Calculated properties

1. GaSiP (R3m): PBEsol calculated smallest direct gap 1.224 eV
2. Hf₂TaZn (P4/mmm, #123): r²SCAN states at the Fermi level per eV per atom of its element (Hf 5d) 0.92, states at the Fermi level per eV per atom of its element (Ta 5d) 1.13, states at the Fermi level per eV per atom of its element (Zn 3d) 0.020
3. TaMo (P4mm, #99), neutral missing Mo atom (V_Mo) (next to 9 Mo and 5 Ta), 24-atom cell: r²SCAN density of states within about 0.4 eV of the Fermi level 0.850 states/eV per atom
4. Zn₃Ni₃₆MnO₄₀ (P1̄, #2): HSE06 volume 9.2 Å³/atom
5. Tl₂SrTa₂O₇ (I4/mmm, #139): r²SCAN r2SCAN gap without the coupling 2.31 eV
6. Sn₂Ge₅C (R3m, #160): PET-MAD-S 1.6 (machine-learned potential) shear modulus (Hill average) 13.03 GPa, Young's modulus (Hill average) 35.54 GPa, elastic constant C11 93.03 GPa, elastic constant C12 29.85 GPa, elastic constant C13 22.31 GPa, elastic constant C33 64.54 GPa
7. LiAgGa2Se4 (I-4): r²SCAN hole mass (in the ab plane) 1.1 m_e, hole mass (along c) 1.0 m_e
8. BaIn₂Te₄(1 0 0) surface (I422, #97), 8.5 Å film: r²SCAN+D3(BJ)-ATM surface electron affinity 3.93 eV
9. Ti4Cr3Mn5 (Amm2): r²SCAN mean Bader basin volume (Ti) 11.2 Å³, mean Bader basin volume (Cr) 14.8 Å³, mean Bader basin volume (Mn) 15.5 Å³
10. Ir(111) on NbO(110) (niobium monoxide structure): r²SCAN+rVV10 spacing 2.00 Å
11. BaSr₃O₄ (Cmmm, #65), substitutional F on the O site (F_O), site 4h at 0.26 0 0.5, in the growth that favours it most: r²SCAN with HSE06 band edges formation energy with Fermi level at valence band top (charge +1) -3.18 eV, formation energy with Fermi level at valence band top (charge 0) 0.98 eV
12. HgBe₂Te₃ (I4̄m2, #119), H interstitial (Hᵢ): the study of a defect (r²SCAN+rVV10, against HSE06's band edges) defect's formation energy in mid-gap, under the growth that favours it 1.41 eV
13. AlB₄N₅ (I4̄m2, #119), at 7.5 GPa: HSE06+BSE binding energy of the lowest direct exciton 0.383 eV, refractive index at 589 nm with excitons 2.146
14. CsBiS₂ (R3̄m, #166): r²SCAN+rVV10 shifted to the HSE06 gap calculated onset above band gap 0.72 eV, onset of direct absorption at 10 per μm 3.01 eV, direct absorption at 589 nm 0.00 per μm, efficiency of an ideal solar cell 0.5 μm thick by direct absorption 7.8 %
15. LaInIrO₆ (P3̄1c, #163): r²SCAN gap slope with pressure -2.6 meV/GPa, calculated gap slope with log volume 0.33 eV, calculated least direct gap slope with log volume 0.36 eV, log moment slope with log volume 0.11, hydrostatic bulk modulus 124 GPa
16. Ni₂PtSn (Fm3̄m, #225): HSE06 calculated band gap 0.00 eV
17. Cr3SnS8 (R-3m): r²SCAN states at the Fermi level 0.56 per eV per atom
18. SrNi7Ge12O32 (Cm): r²SCAN+U density 5.70 g/cm³, energy above competing phases 104 meV/atom
19. Mg4RuAg3 (P4/mmm): PBEsol elastic constant C33 104.9 GPa, elastic constant C44 60.36 GPa, Poisson's ratio (Hill average) 0.324
20. MnGeS₄(1 0 0) surface (C2/m, #12), 2 S termination above MnGe, from the bulk band edges: r²SCAN+rVV10 surface ionization energy 6.36 eV
21. Heusler TiFe₂Al: LDA (VWN) net moment 0.19 μB/atom; vs experimental value: TiFe2Al (phase not stated): saturation moment per atom 0.0275 μB (4.2 K)
22. Ag₂ZnGeSe₄ (I4̄, #82): r²SCAN vibrational free energy (50 K) 23 meV/atom, vibrational free energy (100 K) 16 meV/atom, vibrational free energy (200 K) -10 meV/atom, vibrational free energy (298 K) -48 meV/atom, vibrational free energy (600 K) -208 meV/atom, vibrational free energy (1000 K) -480 meV/atom
23. Sn₂Ge₃SiN₈ (R3m, #160), neutral missing Ge atom (V_Ge), 28-atom cell: PBEsol net spin moment of the cell 3.992 μB, largest spin moment on one atom 0.593 μB
24. KCoPO₄·H₂O (Pc, #7): r²SCAN+U mean on site force constant (K) 41 N/m, mean on site force constant (Co) 177 N/m, mean on site force constant (H) 266 N/m, mean on site force constant (P) 991 N/m, mean on site force constant (O) 369 N/m